At the PET-OMAD-S (machine-learned potential) level, Ti3Nb3Rh4Cu4Al2 (space group Fmm2) shows a unit cell volume (64 atoms) of 927.2 Å³.
At the r2SCAN+D3(BJ) level, TaSnSe₄ (space group C2/m) shows a unit cell volume of 299.5 Å³, a number of atoms in the cell of 12 and a volume per atom of 24.96 Å³.
At the r2SCAN+rVV10 level, Cs₅BiH₂ (space group Cmcm) shows a unit cell volume of 1406 Å³ and a number of atoms in the cell of 32.
According to r2SCAN+rVV10, MgHg3O4 (space group R-3m) has a unit cell volume (hexagonal axes, 24 atoms) of 354.2 Å³.
According to DFT-r2SCAN, Cs2LuGaO4 (space group Cc) has a unit cell volume (64 atoms) of 1361 Å³.
At the DFT-r2SCAN level, IrAsS (space group Pca2₁) shows a unit cell volume (Z = 4) of 196.2 Å³.
At the r2SCAN+rVV10 level, (CH₆N₃)(C₃H₂O₅N₅)·H₂O (space group P1̄) shows a unit cell volume of 478.8 Å³ and a number of formula units Z of 2.
According to PET-OMat-S (machine-learned potential), MgPtNiIn (space group F4̄3m) has a unit cell volume of 256.8 Å³ and a number of formula units Z of 4.
At the PET-OMat-S (machine-learned potential) level, CdBiSb (space group P3m1) shows a unit cell volume of 93.91 Å³, a number of formula units Z of 1 and a volume per atom of 31.30 Å³.
According to r2SCAN+rVV10, C24H15F6O8BiS8 (space group P-1) has a unit cell volume of 690.6 Å³ and a number of formula units Z of 1.
At the DFT-PBEsol level, rock-salt SrSe shows a unit cell volume (8 atoms) of 238.8 Å³.
According to GFN1-xTB (tight binding), SiGe₅ (space group P2₁) has a unit cell volume (12 atoms) of 264.0 Å³ and a volume per atom of 22.00 Å³.
According to PET-OMAD-S (machine-learned potential), MoSiC₂ (space group P6₃mc) has a unit cell volume of 91.54 Å³ and a number of formula units Z of 2.
At the MACE-MPA-0 (machine-learned potential) level, Nb₄Rh₄Ga₂BiSb (space group I4̄) shows a unit cell volume (24 atoms) of 465.5 Å³.
At the EAM (force field) level, TaNi₂Al (space group Immm) shows a unit cell volume of 109.6 Å³ and a number of formula units Z of 2.
At the MACE-MPA-0 (machine-learned potential) level, MnTiO₃ (space group R3c) shows a unit cell volume (hexagonal axes, 30 atoms) of 343.6 Å³.